Calculated properties

compound & symmetry & theory & remark & result \\
\hline
Ca4ZnO5 & I4 & DFT-r2SCAN & - & distance to the convex hull 61 meV per atom; cohesive energy E$_{c}$ 5.24 eV atom⁻¹; crystallographic density D$_{x}$ 3.90 g/cm3 \\
WNi$_{2}$ZnO$_{6}$ & R3 & r2SCAN+U & - & distance to the convex hull 50 meV per atom; crystallographic density D$_{x}$ 7.27 g/cm3 \\
FrAt$_{2}$ & C2/m & r2SCAN+rVV10 & - & distance to the convex hull 52 meV per atom; crystallographic density D$_{x}$ 5.81 g/cm3; formation energy per atom including spin-orbit coupling -0.928 eV atom⁻¹ \\
SnInTbCl$_{6}$ & P312 & r2SCAN+rVV10 & 4f levels left out & distance to the convex hull 72 meV per atom; crystallographic density D$_{x}$ 3.51 g/cm3; formation energy per atom including spin-orbit coupling -1.781 eV atom⁻¹ \\
C$_{11}$H$_{9}$FN$_{2}$O$_{5}$ & P$\bar{1}$ & r2SCAN+rVV10 & - & distance to the convex hull 202 meV per atom; cohesive energy E$_{c}$ 5.16 eV atom⁻¹; crystallographic density D$_{x}$ 1.64 g/cm3 \\
C$_{2}$H$_{5}$ClN$_{4}$ & P2$_{1}$/c & r2SCAN+rVV10 & - & distance to the convex hull 282 meV per atom; cohesive energy E$_{c}$ 4.09 eV atom⁻¹; crystallographic density D$_{x}$ 1.53 g/cm3 \\
Zn4AsNI2 & I-4 & DFT-r2SCAN & - & distance to the convex hull 14 meV per atom; cohesive energy E$_{c}$ 2.37 eV atom⁻¹; crystallographic density D$_{x}$ 5.38 g/cm3; formation energy per atom including spin-orbit coupling -0.358 eV atom⁻¹ \\
HfZrO4 & I41/a & DFT-r2SCAN & - & distance to the convex hull 38 meV per atom; cohesive energy E$_{c}$ 7.64 eV atom⁻¹; crystallographic density D$_{x}$ 8.25 g/cm3; formation energy per atom including spin-orbit coupling -3.732 eV atom⁻¹ \\